DFT results

1. VCrPt<sub>6</sub> (P4/mmm, no. 123), +1.5% biaxial strain parallel to (001): DFT-r2SCAN unit-cell parameter a 5.584 Å, unit cell dimension c 3.840 Å, ρ<sub>calc</sub> 17.66 g cm⁻³, average nearest-neighbor distance 2.744 Å, minimum first-shell distance around Cr 2.775 Å, maximum distance from Cr to its first-shell neighbors 2.792 Å